Simulation summary

BaMgO2 (space group P4/nmm), Mg vacancy by r2SCAN with HSE06 band edges → (-/2-) defect level above the top of the valence band 1.59 eV, (-/2-) defect level below the bottom of the conduction band 2.60 eV
GaAl₂Sb₃ (space group Cc), gallium-site iron (Fe_Ga) by r2SCAN+rVV10 with HSE06 band edges → (0/-) defect level above the top of the valence band 0.56 eV, (0/-) defect level below the bottom of the conduction band 1.02 eV, (-/2-) defect level above the top of the valence band 1.38 eV, (-/2-) defect level below the bottom of the conduction band 0.20 eV
TlLuTe₂ (space group R-3m), lutetium-site zirconium (Zr_Lu) by r2SCAN+rVV10 with HSE06 band edges → (+/0) defect level above the top of the valence band 0.21 eV, (+/0) defect level below the bottom of the conduction band 0.75 eV, (0/-) defect level above the top of the valence band 0.61 eV, (0/-) defect level below the bottom of the conduction band 0.35 eV
beta-Ga2O3 (space group C2/m), Ca on Ga's site next to F on O's site by r²SCAN → (+/0) defect level above the top of the valence band -0.10 eV
MgZn₇O₈ (space group P3m1), zinc-site aluminum (Al_Zn), Wyckoff 3d, x = 0.83, y = 0.17, z = 0.5 by HSE → (+/0) defect level above the top of the valence band 2.77 eV, (+/0) defect level below the bottom of the conduction band 0.04 eV
CsAgHfTe3 (space group P21/m), Tb incorporated on the Ag sublattice by r2SCAN+rVV10 with HSE06 band edges (remark: further charges may be stable; 4f levels left out) → (2+/+) defect level above the top of the valence band 0.38 eV, (2+/+) defect level below the bottom of the conduction band 0.40 eV
normal spinel dimagnesium titanate, magnesium-site lithium (Li_Mg) by HSE (remark: further charges may be stable) → (0/-) defect level above the top of the valence band 0.93 eV, (0/-) defect level below the bottom of the conduction band 5.37 eV
Zn₂Si₂SbAs₃ (space group C2), antimony-site carbon (C_Sb) by HSE → (0/-) defect level above the top of the valence band 0.02 eV, (0/-) defect level below the bottom of the conduction band 1.36 eV
TlCd(NO2)3 (space group R3), Cd on Tl's site by HSE → (+/0) defect level above the top of the valence band 2.80 eV, (+/0) defect level below the bottom of the conduction band 1.06 eV, (0/-) defect level above the top of the valence band 2.83 eV, (0/-) defect level below the bottom of the conduction band 1.02 eV
alpha-aluminum(III) oxide, zinc–vacancy complex (Zn_Al–Vac_Al) by HSE (remark: Zn_Al–v_Al(+1) can rearrange into a lower defect; Zn_Al–v_Al(0) can rearrange into a lower defect; Zn_Al–v_Al can rearrange into a lower defect) → (+/0) defect level above the top of the valence band 0.82 eV, (+/0) defect level below the bottom of the conduction band 7.29 eV
GeSi2O6 (space group C2/c), N on O's site, site 8f at 0.11 0.3 0.15 by HSE (remark: further charges may be stable) → (0/-) defect level above the top of the valence band 3.54 eV, (0/-) defect level below the bottom of the conduction band 3.09 eV
alpha-aluminium trifluoride, copper interstitial defect (Cuᵢ) by HSE → (2+/+) defect level above the top of the valence band 2.88 eV, (2+/+) defect level below the bottom of the conduction band 7.64 eV, (+/0) defect level above the top of the valence band 9.01 eV, (+/0) defect level below the bottom of the conduction band 1.51 eV, (0/-) defect level above the top of the valence band 9.28 eV, (0/-) defect level below the bottom of the conduction band 1.24 eV
calcium metastannate (CaSnO₃) (space group R-3), tin self-interstitial (Snᵢ) by HSE (remark: further charges may be stable) → (4+/2+) defect level above the top of the valence band 2.92 eV, (4+/2+) defect level below the bottom of the conduction band 1.88 eV, (2+/0) defect level above the top of the valence band 3.80 eV, (2+/0) defect level below the bottom of the conduction band 0.99 eV
Ba₂InSbO₆ (space group Fm-3m), barium-site potassium (K_Ba) by DD-RSH-CAM (remark: further charges may be stable) → (0/-) defect level above the top of the valence band 1.33 eV, (0/-) defect level below the bottom of the conduction band 2.54 eV
stannite CuZn₂InSe₄, copper vacancy defect (Vac_Cu) by HSE → (0/-) defect level above the top of the valence band 0.06 eV, (0/-) defect level below the bottom of the conduction band 1.37 eV
CuAu-ordered Ga₂AsP, gallium vacancy defect (Vac_Ga) by HSE → (2-/3-) defect level above the top of the valence band 1.20 eV, (2-/3-) defect level below the bottom of the conduction band 0.69 eV